DFT results

Task: estimate the r2SCAN result for Mg3Pt12Zn (P4/mmm).
Answer: field gradient Vzz (Zn) -0.02 ×10²¹ V/m²

Task: estimate the r2SCAN result for indium(II) oxide (I4/mmm).
Answer: field gradient Vzz (In) -11.1 ×10²¹ V/m², field gradient's asymmetry (In) 0.00, quadrupole coupling size (In) 208 MHz, highest NQR line (In) 34.6 MHz, field gradient Vzz (O) -0.32 ×10²¹ V/m² and field gradient's asymmetry (O) 0.00

Q: What does r2SCAN give for Hf2CrRh (P4/mmm)?
A: The field gradient Vzz (Hf) is -0.47 ×10²¹ V/m², the field gradient's asymmetry (Hf) is 0.00, the quadrupole coupling size (Hf) is 38.1 MHz, the highest NQR line (Hf) is 8.16 MHz, the field gradient Vzz (Cr) is 2.79 ×10²¹ V/m² and the field gradient's asymmetry (Cr) is 0.00.

Q: What does r2SCAN give for InSnP14 (Pnma)?
A: The field gradient Vzz (In) is -6.64 ×10²¹ V/m², the field gradient's asymmetry (In) is 0.70, the quadrupole coupling size (In) is 124 MHz, the highest NQR line (In) is 19.8 MHz, the field gradient Vzz (Sn) is -18.6 ×10²¹ V/m² and the field gradient's asymmetry (Sn) is 0.17.

Task: estimate the r2SCAN result for Y3Fe2Ni7 (R-3m).
Answer: field gradient Vzz (Fe) -5.01 ×10²¹ V/m² and field gradient's asymmetry (Fe) 0.00

Task: estimate the r2SCAN result for Y2NiRhGa4 (Amm2).
Answer: field gradient Vzz (Ni) 3.09 ×10²¹ V/m², field gradient's asymmetry (Ni) 0.59, quadrupole coupling size (Ni) 12.1 MHz, highest NQR line (Ni) 6.39 MHz, field gradient Vzz (Rh) -2.31 ×10²¹ V/m² and field gradient's asymmetry (Rh) 0.92

Q: What does r2SCAN give for RuRh2 (I4/mmm)?
A: The field gradient Vzz (Ru) is -1.04 ×10²¹ V/m², the field gradient's asymmetry (Ru) is 0.00, the quadrupole coupling size (Ru) is 11.5 MHz, the highest NQR line (Ru) is 3.46 MHz, the field gradient Vzz (Rh) is 0.77 ×10²¹ V/m² and the field gradient's asymmetry (Rh) is 0.00.

Q: What does r2SCAN give for Hf2CuSi (P21/m)?
A: The field gradient Vzz (Cu) is 1.32 ×10²¹ V/m², the field gradient's asymmetry (Cu) is 0.68, the quadrupole coupling size (Cu) is 7.00 MHz, the highest NQR line (Cu) is 3.76 MHz, the field gradient Vzz (Si) is -0.24 ×10²¹ V/m² and the field gradient's asymmetry (Si) is 0.33.

Task: estimate the r2SCAN result for MgZn6Al2 (Immm).
Answer: field gradient Vzz (Mg) 0.29 ×10²¹ V/m², field gradient's asymmetry (Mg) 0.92, quadrupole coupling size (Mg) 1.41 MHz, highest NQR line (Mg) 0.378 MHz, field gradient Vzz (Al) 0.97 ×10²¹ V/m² and field gradient's asymmetry (Al) 0.68

Q: What does r2SCAN give for BaCa4Co2N4 (P4/ncc)?
A: The field gradient Vzz (Ba) is 26.0 ×10²¹ V/m², the field gradient's asymmetry (Ba) is 0.00, the quadrupole coupling size (Ba) is 149 MHz, the highest NQR line (Ba) is 74.3 MHz, the field gradient Vzz (Ca) is -3.48 ×10²¹ V/m² and the field gradient's asymmetry (Ca) is 0.71.

Q: What does r2SCAN give for Cu2Au6Zn (P42/mnm)?
A: The field gradient Vzz (Cu) is -0.79 ×10²¹ V/m², the field gradient's asymmetry (Cu) is 0.19, the quadrupole coupling size (Cu) is 4.22 MHz, the highest NQR line (Cu) is 2.12 MHz, the field gradient Vzz (Zn) is 1.83 ×10²¹ V/m² and the field gradient's asymmetry (Zn) is 0.58.

Task: estimate the r2SCAN result for Ba2Cu6As5 (I4/mmm).
Answer: field gradient Vzz (Ba) -1.00 ×10²¹ V/m², field gradient's asymmetry (Ba) 0.00, quadrupole coupling size (Ba) 5.73 MHz and highest NQR line (Ba) 2.87 MHz

Task: estimate the r2SCAN+rVV10 result for CuPdTe3 (P21/m).
Answer: field gradient Vzz (Cu) -1.55 ×10²¹ V/m², field gradient's asymmetry (Cu) 0.68, quadrupole coupling size (Cu) 8.22 MHz, highest NQR line (Cu) 4.41 MHz, field gradient Vzz (Pd) -0.34 ×10²¹ V/m² and field gradient's asymmetry (Pd) 1

Task: estimate the r2SCAN result for Ba2SrSi6 (P6/mmm).
Answer: field gradient Vzz (Ba) -2.59 ×10²¹ V/m², field gradient's asymmetry (Ba) 0.00, quadrupole coupling size (Ba) 14.8 MHz, highest NQR line (Ba) 7.40 MHz, field gradient Vzz (Sr) -1.53 ×10²¹ V/m² and field gradient's asymmetry (Sr) 0.00

Q: What does r2SCAN+U give for Ti3TaO8 (P2)?
A: The field gradient Vzz (Ta) is 16.9 ×10²¹ V/m², the field gradient's asymmetry (Ta) is 0.73, the quadrupole coupling size (Ta) is 1299 MHz and the highest NQR line (Ta) is 262 MHz.

Task: estimate the r2SCAN result for CrZn2Al (P4/mmm).
Answer: field gradient Vzz (Cr) 1.09 ×10²¹ V/m², field gradient's asymmetry (Cr) 0.00, quadrupole coupling size (Cr) 3.97 MHz, highest NQR line (Cr) 1.98 MHz, field gradient Vzz (Zn) 2.90 ×10²¹ V/m² and field gradient's asymmetry (Zn) 0.33

Task: estimate the r2SCAN result for Pt3CuGa (C2/c).
Answer: field gradient Vzz (Cu) 1.32 ×10²¹ V/m², quadrupole coupling size (Cu) 7.03 MHz, highest NQR line (Cu) 3.54 MHz, field gradient Vzz (Ga) -2.55 ×10²¹ V/m² and field gradient's asymmetry (Ga) 0.27

Task: estimate the r2SCAN result for cadmium thiogallate (CdGa2S4).
Answer: field gradient Vzz (Cd) 4.45 ×10²¹ V/m², field gradient's asymmetry (Cd) 0.00, field gradient Vzz (S) -9.14 ×10²¹ V/m², field gradient's asymmetry (S) 0.66, quadrupole coupling size (S) 15.3 MHz and highest NQR line (S) 8.20 MHz

Q: What does r2SCAN give for La5Ni2Ag (I4/mcm)?
A: The field gradient Vzz (Ni) is -4.46 ×10²¹ V/m², the field gradient's asymmetry (Ni) is 0.15, the quadrupole coupling size (Ni) is 17.5 MHz, the highest NQR line (Ni) is 8.77 MHz, the field gradient Vzz (Ag) is -1.69 ×10²¹ V/m² and the field gradient's asymmetry (Ag) is 0.00.

Q: What does r2SCAN give for Na2Sr3CeO6 (C2/m)?
A: The field gradient Vzz (Na) is 0.56 ×10²¹ V/m², the field gradient's asymmetry (Na) is 0.29, the quadrupole coupling size (Na) is 1.40 MHz, the highest NQR line (Na) is 0.710 MHz, the field gradient Vzz (Ce) is -5.42 ×10²¹ V/m² and the field gradient's asymmetry (Ce) is 0.37.

Q: What does r2SCAN give for La2Fe2C2N (C2/m)?
A: The field gradient Vzz (C) is -0.93 ×10²¹ V/m², the field gradient's asymmetry (C) is 0.99, the field gradient Vzz (N) is 1.42 ×10²¹ V/m², the field gradient's asymmetry (N) is 0.60, the quadrupole coupling size (N) is 0.702 MHz and the highest NQR line (N) is 0.631 MHz.

Task: estimate the r2SCAN result for Au3Ge (Pmm2).
Answer: field gradient Vzz (Ge) 1.13 ×10²¹ V/m², field gradient's asymmetry (Ge) 0.86, quadrupole coupling size (Ge) 5.34 MHz and highest NQR line (Ge) 0.835 MHz

Q: What does r2SCAN+rVV10 give for KTlBaCl6 (P-31c)?
A: The field gradient Vzz (K) is 0.78 ×10²¹ V/m², the field gradient's asymmetry (K) is 0.00, the quadrupole coupling size (K) is 1.14 MHz, the highest NQR line (K) is 0.568 MHz, the field gradient Vzz (Tl) is 1.27 ×10²¹ V/m² and the field gradient's asymmetry (Tl) is 0.00.

Q: What does r2SCAN give for LaAuSi2 (Cmcm)?
A: The field gradient Vzz (La) is 3.31 ×10²¹ V/m², the field gradient's asymmetry (La) is 0.30, the quadrupole coupling size (La) is 16.5 MHz and the highest NQR line (La) is 3.50 MHz.

Q: What does r2SCAN give for Ba2Pt8As (Amm2)?
A: The field gradient Vzz (Ba) is 5.22 ×10²¹ V/m², the field gradient's asymmetry (Ba) is 0.62, the quadrupole coupling size (Ba) is 29.8 MHz, the highest NQR line (Ba) is 15.8 MHz, the field gradient Vzz (As) is 3.95 ×10²¹ V/m² and the field gradient's asymmetry (As) is 0.27.

Task: estimate the r2SCAN result for Ti3NbIn (Cmcm).
Answer: field gradient Vzz (Nb) 6.84 ×10²¹ V/m², field gradient's asymmetry (Nb) 0.26, quadrupole coupling size (Nb) 53.0 MHz, highest NQR line (Nb) 8.78 MHz, field gradient Vzz (In) -9.45 ×10²¹ V/m² and field gradient's asymmetry (In) 0.12

Q: What does r2SCAN+rVV10 give for Nb2Po4OCl10 (P-1)?
A: The field gradient Vzz (Nb) is -6.14 ×10²¹ V/m², the field gradient's asymmetry (Nb) is 0.20, the quadrupole coupling size (Nb) is 47.5 MHz, the highest NQR line (Nb) is 7.90 MHz, the field gradient Vzz (O) is 0.98 ×10²¹ V/m² and the field gradient's asymmetry (O) is 0.29.

Q: What does r2SCAN give for SrCaZr8(PO4)12 (P-1)?
A: The field gradient Vzz (Sr) is -11.9 ×10²¹ V/m², the field gradient's asymmetry (Sr) is 0.07, the quadrupole coupling size (Sr) is 88.1 MHz, the highest NQR line (Sr) is 14.7 MHz, the field gradient Vzz (Ca) is -4.59 ×10²¹ V/m² and the field gradient's asymmetry (Ca) is 0.11.

Q: What does r2SCAN give for Sc5Zr3N8 (R-3m)?
A: The field gradient Vzz (Zr) is 0.58 ×10²¹ V/m², the field gradient's asymmetry (Zr) is 0.13, the quadrupole coupling size (Zr) is 2.46 MHz and the highest NQR line (Zr) is 0.735 MHz.

Q: What does r2SCAN give for Y5Ni2Zn (I4/mcm)?
A: The field gradient Vzz (Ni) is -4.17 ×10²¹ V/m², the field gradient's asymmetry (Ni) is 0.16, the quadrupole coupling size (Ni) is 16.4 MHz, the highest NQR line (Ni) is 8.21 MHz, the field gradient Vzz (Zn) is -0.28 ×10²¹ V/m² and the field gradient's asymmetry (Zn) is 0.00.

Task: estimate the r2SCAN result for Ca3Pt4Ga2 (C2/m).
Answer: field gradient Vzz (Ga) 10.7 ×10²¹ V/m², field gradient's asymmetry (Ga) 0.31, quadrupole coupling size (Ga) 44.4 MHz and highest NQR line (Ga) 22.6 MHz

Task: estimate the r2SCAN result for KNaLaBiO5 (P4/nmm).
Answer: field gradient Vzz (Bi) -3.90 ×10²¹ V/m², field gradient's asymmetry (Bi) 0.00, quadrupole coupling size (Bi) 39.8 MHz and highest NQR line (Bi) 6.64 MHz